First-principles data

Crystal  Space group  System  Functional  Remark  Result
bcc tungsten  -  -  r2SCAN  -  formation enthalpy 0.00 eV atom⁻¹
Na2MgHfS4  #10  -  r2SCAN  -  average electron effective mass 0.61 m_0
ordered Mg0.25Cd0.25Zn0.5O  #121  -  HSE06  -  calculated largest spacing between adjacent energy levels near the Fermi level 2.461 eV; calculated energy gap between occupied and unoccupied states 2.461 eV
tetragonal lead titanate  -  Pb 4f XPS peak, reference: lead, in space group 225  r2SCAN  -  binding energy relative to the valence band maximum 136.69 eV; ΔBE -0.21 eV; ΔBE (initial-state contribution) -1.73 eV; core-hole screening contribution to the binding energy shift 1.53 eV
SbAs2P9  P1  -  r2SCAN+D3(BJ)  -  formation enthalpy 0.10 eV atom⁻¹
Cr4MnAl  #123  -  r2SCAN  -  zz component of the Mn electric-field-gradient tensor in its principal axis system -0.76 ×10²¹ V/m²; EFG asymmetry (Mn) 0.00; size of the Mn NMR quadrupolar coupling C_Q 6.04 MHz; highest Mn NQR frequency 1.81 MHz; zz component of the Al electric-field-gradient tensor in its principal axis system -0.32 ×10²¹ V/m²; EFG asymmetry (Al) 0.00
LaY7O12  I212121  at 600 K  r2SCAN  -  lattice thermal conductivity (κ_l) along [100] 4.5 W/(m·K); lattice thermal conductivity along the b axis 4.2 W/(m·K); κ_L,c 4.4 W/(m·K)
Hf2TiGa2  #127  -  r2SCAN  -  Ti-projected spin moment magnitude from a calculation with spin-orbit coupling 1.22 Bohr magnetons
CuGePS  #160  conduction electrons  r2SCAN+SOC  The undoped crystal's own electrons and holes change the coefficient by 10 μV/K or more up to 10¹⁹ per cm³ at 300 K, up to 10²⁰ at 600 K and up to 10²⁰ at 900 K, and the second set's often at heavier doping and lower temperature too. Those values hang on the gap, and on giving electrons and holes the same relaxation time. r2SCAN usually makes a gap too narrow. HSE06 gives these bands a gap of 0.63 eV  thermoelectric power at 900 K and a carrier density of 1e+18 cm⁻³ -85 uV/K; thermoelectric power at 900 K and a carrier density of 1e+19 cm⁻³ -92 uV/K; thermoelectric power at 900 K and a carrier density of 1e+20 cm⁻³ -137 uV/K; thermoelectric power at 900 K and a carrier density of 1e+21 cm⁻³ -105 uV/K
Bi(AsF6)F2  #11  -  r2SCAN+rVV10  has imaginary modes; without LO-TO splitting  ω_max(Γ) 754 cm-1
Sr4YZn5  #123  -  r2SCAN  -  formation enthalpy -0.20 eV atom⁻¹
B2 cobalt aluminide  -  -  PBE+D3  -  elastic stiffness c33 331 GPa; elastic stiffness c44 158 GPa; elastic stiffness c66 158 GPa
Si0.375Ge0.625/Si0.875Sn0.125 heterojunction on Si(001)  -  -  HSE06+SOC  -  conduction band step from Si0.375Ge0.625 to Si0.875Sn0.125 -0.258 eV; valence band step from Si0.875Sn0.125 to Si0.375Ge0.625 0.165 eV; calculated energy gap of Si0.375Ge0.625 0.693 eV; calculated energy gap of Si0.875Sn0.125 0.600 eV
Sc2WSi2  #127  -  r2SCAN  -  interband ε_2 at 0.5 eV 44; interband ε_2 at 0.75 eV 43; interband ε_2 at 1 eV 28; interband ε_2 at 1.25 eV 21; interband ε_2 at 1.5 eV 17; interband ε_2 at 2 eV 17
Ag3SbO4  P-43n  -  r2SCAN  -  volume per atom 15.4 Å^3/atom
LaMg3 (100) (Fm-3m) deposited on ScS (100) (Fm-3m)  -  -  r2SCAN+rVV10  -  work of separation (WoS) 1.33 J m-2; smallest cross-interface atomic separation 2.71 Å; Φ(LaMg3) − Φ(ScS) 0.41 eV
ordered Sr0.75Ca0.25Br2  #166  -  r2SCAN+rVV10  -  n-type DOS effective mass 0.48 m_0; effective density of states for electrons at T = 300 K 8.4e+18 per cm³; ΔE to next CB 0.20 eV; m_h 1.2 m_0; valence-band density-of-states effective mass 1.2 m_0; valence-band effective DOS at 300 K 3.4e+19 per cm³
Si40N40O20 glass  -  Gd-for-Si substitution, ⟨…⟩ over sites  HSE06  this method missed its lab check in oxides; a learned potential made the glass; only 1 of 6 sites gave a value  vertical charge transition level above the VBM, charge -1 to 0 0.20 eV; vertical (Franck–Condon) -1 → 0 transition level below the CBM 4.43 eV
Ca2IrPd3Ge4  #115  -  r2SCAN  -  DOS at the Fermi level (SOC included) 0.38 per eV per atom
Ti3Mn2CuO  #44  -  r2SCAN  the magnetic order is undecided  site magnetic moment (max.) 3.17 Bohr magnetons; magnetization 0.22 T; magnitude of the spin polarization at the Fermi level 4 %; ferromagnetic stabilization energy relative to the lowest competing magnetic order -18 meV per magnetic atom
Sc5Mg2Rh2Pt  #127  -  r2SCAN  -  orbital-resolved DOS at E_F for Sc 3d (eV⁻¹ per Sc atom) 1.04; orbital-resolved DOS at E_F for Rh 4d (eV⁻¹ per Rh atom) 0.27; orbital-resolved DOS at E_F for Pt 5d (eV⁻¹ per Pt atom) 0.23
CuAl3P2Se2  #115  p-type transport  r2SCAN+SOC  The undoped crystal's own electrons and holes change the coefficient by 10 μV/K or more up to 10¹⁸ per cm³ at 900 K, and the second set's often at heavier doping and lower temperature too. Those values hang on the gap, and on giving electrons and holes the same relaxation time. r2SCAN usually makes a gap too narrow. HSE06 gives these bands a gap of 1.87 eV  thermoelectric power at 600 K and a carrier density of 1e+18 cm⁻³ 752 uV/K; thermoelectric power at 600 K and a carrier density of 1e+19 cm⁻³ 554 uV/K; thermoelectric power at 600 K and a carrier density of 1e+20 cm⁻³ 357 uV/K; thermoelectric power at 600 K and a carrier density of 1e+21 cm⁻³ 165 uV/K
Hf6W3Mo2Re6Zn  C2  -  r2SCAN  -  formation enthalpy -0.31 eV atom⁻¹
Ti5P2Te4  #166  -  r2SCAN+rVV10  -  Ti 3d PDOS per atom integrated over occupied states 3.0; occupied Ti 3d band center relative to the Fermi level -2.32 eV; P 3p PDOS per atom integrated over occupied states 3.9; occupied P 3p band center relative to the Fermi level -4.11 eV; Te 5s PDOS per atom integrated over occupied states 1.8; occupied Te 5s band center relative to the Fermi level -11.78 eV
ordered In0.6Al0.4As0.6P0.4  #160  -  PET-OMat-S+D3(BJ) (machine-learned potential)  -  shear modulus (VRH average) 30.93 GPa; Hill Young's modulus E_H 79.98 GPa; elastic stiffness c11 110.5 GPa; elastic stiffness c12 42.50 GPa; elastic stiffness c13 37.35 GPa; elastic stiffness c33 125.1 GPa
ZrNi6Ga6  #71  -  r2SCAN  -  elastic constant C44 64.6 GPa; elastic constant C55 85.2 GPa; elastic constant C66 71.0 GPa
ilmenite-type ZnGeO3  R-3  Fe substituting for Ge, 1 in 8  rSCAN  doubtful: it includes the strain energy of another functional's geometry  substitution energy 1.82 eV
YNaPb2S4  #10  -  WC  -  m_h* (harmonic average over directions) 0.402 m_0
CuBSSe  Cc  at 8 GPa  PBEsol  -  average electron effective mass 0.41 m_0
LaZnSn  #187  -  r2SCAN  -  plasma energy ħω_p 3.40 eV; Fermi-surface rms average of v_F 4.53 ×10⁵ m/s; resistivity–mean free path product (ρλ) 20.1 ×10⁻¹⁶ Ω m²; minimum plasma energy ħω_p 2.94 eV; largest principal plasma frequency 3.60 eV; figure of merit ρλ along the optimal transport axis 19.1 ×10⁻¹⁶ Ω m²
W18O49  P2/m  +1.5% biaxial strain in the (001) plane  PBEsol  -  average DOS within approximately ±0.4 eV of the Fermi level 0.192 states/eV per atom; strain-induced change in total energy 8.798 meV/atom; ⟨σ_∥⟩ (tension positive) 6.963 GPa
FeV3(PO4)6  R3  -  r2SCAN+U and HSE06  signs depend on the cell's orientation  piezoelectric stress coefficient e11 -0.12 C/m2; piezoelectric stress coefficient e14 0.27 C/m2; piezoelectric stress coefficient e15 0.28 C/m2; piezoelectric stress coefficient e22 0.23 C/m2; piezoelectric stress coefficient e31 0.29 C/m2; piezoelectric stress coefficient e33 0.02 C/m2